Computed values

compound	symmetry	method	remark	total spin moment [μB per formula unit]
Cs2NaFeF6	#225	PBEsol	other calculations of this phase find no net moment	5.0
PuGe3	#221	PBEsol	not the ground state	4.83
NiCuAl3	I4mm	r2SCAN	-	0.00
CsLa4Sb3SeS	#160	HSE06	-	0.00
SnSiSe3	#9	rev-vdW-DF2	-	0.00
Sr2FeO3Br	#129	r2SCAN+D3(BJ)	other calculations of this phase find no net moment	4.89
Ag(BF4)F2	#2	r2SCAN+rVV10	-	0.00
K2NbO2N	Cmc21	r2SCAN+rVV10	-	0.00
Cu2SiO3(SeO3)	#14	r2SCAN+rVV10	-	0.00
K2NaYF6	Fm-3m	PBE	-	0.00
Mn8FeCoZn2	#139	PBEsol	not the ground state; doubtful	3.73
Mn2Fe3F15	#5	r2SCAN+U	-	0.00